Crystal, Space group, Theory, Strongest infrared line [cm-1], Strongest infrared line's intensity [km/mol], Total infrared intensity [km/mol], Highest polar longitudinal frequency [cm-1]
monoclinic CuScS2, P2/m, r²SCAN, 217, 512, 2165, 380
monoclinic Zn(HSeO3)2·2H2O, P21/c, r2SCAN+rVV10 and r2SCAN, 3144, 3917, 17260, 3555
NbVO4, P21/c, r2SCAN+U and HSE06, 172, 1363, 11152, 833
V2O5, Cmcm, r2SCAN+rVV10 and r2SCAN, 522, 3879, 9690, 1123
tetragonal Ag2SO4, I-42m, r²SCAN, 1054, 1915, 3460, 1125
TlTmTe2, R-3m, r2SCAN+rVV10 and r2SCAN, 107, 487, 738, 161